First-principles data

AsGeSe (Pnna), nanosheet, 3L / PET-OMat-S+D3(BJ) (machine-learned potential) / cleaving energy: 0.3 J/m2
PbSnO2 (P4mm), sheet, 4 layers / rev-vdW-DF2 / cleaving energy: 0.7 J/m2
In4TeSeS2 (Cm), sheet, 1 layer / PBE+D3(BJ) / cleaving energy: 0.3 J/m2
ordered WS₀.₅Se₁.₅ (Pmc2₁), nanosheet, layer number N = 1 / PET-OMat-S+D3(BJ) (machine-learned potential) / cleaving energy: 0.6 J/m2
HfZrSe3Te (Pm), sheet, 2 layers / PBE+D3(BJ) / cleaving energy: 0.5 J/m2
TaS2 (R-3m), sheet, 2 layers / PBE+D3(BJ) / cleaving energy: 0.6 J/m2
Bi₂Sb₄Se₂Te₇ (C2/m), nanosheet, 2L / PBE+D3(BJ) / cleaving energy: 0.4 J/m2
MoReS₄ (Cm), nanosheet, layer number N = 1 / PBE+D3(BJ) / cleaving energy: 0.6 J/m2
1T-S₂Sn, nanosheet, 4L / PET-MAD-S 1.6+D3(BJ) (machine-learned potential) / cleaving energy: 0.3 J/m2
SSeW (R3m), nanosheet, layer number N = 1 / PBE+D3(BJ) / cleaving energy: 0.6 J/m2
CdO₄Pb₃ (P4mm), nanosheet, layer number N = 1 / PBE+D3(BJ) / cleaving energy: 0.4 J/m2
alpha-GeSe (Pnma), nanosheet, 4L / rev-vdW-DF2 (remark: doubtful) / cleaving energy: 0.5 J/m2
BrGaS (Pmmn), nanosheet, layer number N = 1 / PET-OMat-S+D3(BJ) (machine-learned potential) / cleaving energy: 0.2 J/m2
Cl₄N₄SnTiZr₂ (Fmm2), nanosheet, 2L / PBE+D3(BJ) / cleaving energy: 0.2 J/m2
AgP2BiSe6 (R-3), sheet, 2 layers / PET-MAD-S 1.6+D3(BJ) (machine-learned potential) / cleaving energy: 0.3 J/m2
h-GaTe, nanosheet, layer number N = 1 / r2SCAN+D3(BJ) / cleaving energy: 0.2 J/m2
BiSb₅Se₃Te₆ (Cm), nanosheet, 2L / PBE+D3(BJ) / cleaving energy: 0.4 J/m2
SSeSn (Cm), nanosheet, layer number N = 1 / PET-OMat-S+D3(BJ) (machine-learned potential) / cleaving energy: 0.3 J/m2
4H-GaSe, nanosheet, 2L / PET-OMAD-S+D3(BJ) (machine-learned potential) / cleaving energy: 0.5 J/m2
2H-S₂W (P6₃/mmc), nanosheet, layer number N = 1 / LDA / cleaving energy: 0.2 J/m2
O₄Sn₃Zn (I4mm), nanosheet, layer number N = 1 / PBE+D3(BJ) / cleaving energy: 0.5 J/m2
NbSSe (R3m), nanosheet, 2L / PBE+D3(BJ) / cleaving energy: 0.6 J/m2
SSeZr (P3m1), nanosheet, 2L / PBE+D3(BJ) / cleaving energy: 0.5 J/m2
ordered W₀.₅Mo₀.₅S₁.₂₅Te₀.₇₅ (Cm), nanosheet, layer number N = 1 / PBE+D3(BJ) / cleaving energy: 0.5 J/m2
HfSSnTe₃ (Pm), nanosheet, layer number N = 1 / PBE+D3(BJ) / cleaving energy: 0.4 J/m2
BiSbSe₂Te (R3m), nanosheet, layer number N = 1 / RPBE+D3 / cleaving energy: 0.3 J/m2
4H-CdI₂ (P6₃mc), nanosheet, layer number N = 1 / LDA / cleaving energy: 0.1 J/m2
PtS2 (P-3m1), sheet, 3 layers / PET-OMAD-S+D3(BJ) (machine-learned potential) / cleaving energy: 1.0 J/m2
Sb₂SeTe₂ (R3̄m), nanosheet, 3L / PBE+D3(BJ) / cleaving energy: 0.5 J/m2
HfZr3Se8 (P-3m1), sheet, 2 layers / PBE+D3(BJ) / cleaving energy: 0.5 J/m2
BN (P6̄m2), nanosheet, 5L / rev-vdW-DF2 / cleaving energy: 0.4 J/m2
1T-HfS₂ (P3̄m1), nanosheet, layer number N = 1 / PBE+D3(BJ) / cleaving energy: 0.4 J/m2